{"compound": "Y3Ni2PdAl3", "space_group": "P-62m", "method": "r2SCAN", "unscreened Drude plasma energy [eV]": 4.10, "lowest unscreened intraband plasma energy over electric-field directions [eV]": 3.34, "energy of the lowest plasmon mode [eV]": 14.54, "solar absorptance of an opaque sample [%]": 41, "visible light transmittance of a 10 nm film [%]": 25, "hyperbolic window width [eV]": 0.00}
{"compound": "ZnGa12Al6", "space_group": "R-3", "method": "r2SCAN", "unscreened Drude plasma energy [eV]": 6.36, "lowest unscreened intraband plasma energy over electric-field directions [eV]": 6.17, "energy of the lowest plasmon mode [eV]": 14.07, "Q_LSP (−ε′/ε″) at 633 nm": 1.4, "solar absorptance of an opaque sample [%]": 16, "visible light transmittance of a 10 nm film [%]": 13}
{"compound": "YNi5Al7", "space_group": "Imm2", "method": "r2SCAN", "unscreened Drude plasma energy [eV]": 2.72, "lowest unscreened intraband plasma energy over electric-field directions [eV]": 2.16, "energy of the lowest plasmon mode [eV]": 17.13, "Q_LSP (−ε′/ε″) at 633 nm": 0.06, "solar absorptance of an opaque sample [%]": 41, "visible light transmittance of a 10 nm film [%]": 28}
{"compound": "VIr4Ga3", "space_group": "I4/mmm", "method": "r2SCAN", "unscreened Drude plasma energy [eV]": 2.86, "lowest unscreened intraband plasma energy over electric-field directions [eV]": 2.59, "energy of the lowest plasmon mode [eV]": 22.34, "solar absorptance of an opaque sample [%]": 41, "visible light transmittance of a 10 nm film [%]": 14, "hyperbolic window width [eV]": 0.00}
{"compound": "Ca3La2Ru2", "space_group": "C2/m", "method": "r2SCAN", "unscreened Drude plasma energy [eV]": 2.58, "lowest unscreened intraband plasma energy over electric-field directions [eV]": 2.03, "energy of the lowest plasmon mode [eV]": 11.34, "Q_LSP (−ε′/ε″) at 633 nm": 0.13, "solar absorptance of an opaque sample [%]": 47, "visible light transmittance of a 10 nm film [%]": 29}
{"compound": "La3Ir2", "space_group": "R-3", "method": "r2SCAN", "unscreened Drude plasma energy [eV]": 2.09, "energy of the lowest plasmon mode [eV]": 11.54, "solar absorptance of an opaque sample [%]": 43, "visible light transmittance of a 10 nm film [%]": 20, "hyperbolic window width [eV]": 0.00, "average interband ε₂ between 800 and 2500 nm": 39}
{"compound": "Ta6Nb5Rh", "space_group": "Immm", "method": "r2SCAN", "unscreened Drude plasma energy [eV]": 6.04, "lowest unscreened intraband plasma energy over electric-field directions [eV]": 5.53, "energy of the lowest plasmon mode [eV]": 14.17, "Q_LSP (−ε′/ε″) at 633 nm": 0.34, "solar absorptance of an opaque sample [%]": 33, "visible light transmittance of a 10 nm film [%]": 22}
{"compound": "Y3ScIn12", "space_group": "P4/mmm", "method": "r2SCAN", "unscreened Drude plasma energy [eV]": 5.93, "lowest unscreened intraband plasma energy over electric-field directions [eV]": 5.85, "energy of the lowest plasmon mode [eV]": 12.17, "Q_LSP (−ε′/ε″) at 633 nm": 0.58, "solar absorptance of an opaque sample [%]": 29, "visible light transmittance of a 10 nm film [%]": 17}
{"compound": "Pd3Sn2S2", "space_group": "I213", "method": "r2SCAN", "unscreened Drude plasma energy [eV]": 2.07, "energy of the lowest plasmon mode [eV]": 13.71, "Q_LSP (−ε′/ε″) at 633 nm": 0.05, "solar absorptance of an opaque sample [%]": 45, "visible light transmittance of a 10 nm film [%]": 36, "average interband ε₂ between 800 and 2500 nm": 40}
{"compound": "Pd5ZnAl6", "space_group": "P2/m", "method": "r2SCAN", "unscreened Drude plasma energy [eV]": 6.71, "lowest unscreened intraband plasma energy over electric-field directions [eV]": 6.30, "energy of the lowest plasmon mode [eV]": 17.49, "Q_LSP (−ε′/ε″) at 633 nm": 0.13, "solar absorptance of an opaque sample [%]": 33, "visible light transmittance of a 10 nm film [%]": 33}
{"compound": "La2Pd5Cu5", "space_group": "Pmmm", "method": "r2SCAN", "unscreened Drude plasma energy [eV]": 4.30, "lowest unscreened intraband plasma energy over electric-field directions [eV]": 3.24, "energy of the lowest plasmon mode [eV]": 8.48, "Q_LSP (−ε′/ε″) at 633 nm": 0.14, "solar absorptance of an opaque sample [%]": 40, "visible light transmittance of a 10 nm film [%]": 21}
{"compound": "BaNi6Ga12", "space_group": "R-3m", "method": "r2SCAN", "unscreened Drude plasma energy [eV]": 3.07, "energy of the lowest plasmon mode [eV]": 13.82, "Q_LSP (−ε′/ε″) at 633 nm": 0.26, "solar absorptance of an opaque sample [%]": 37, "visible light transmittance of a 10 nm film [%]": 20, "hyperbolic window width [eV]": 0.00}